Calculated properties

1. hexagonal gallium monotelluride: the single-layer tool (HSE06, on r²SCAN+D3's structure) band gap of a free layer in HSE06 2.24 eV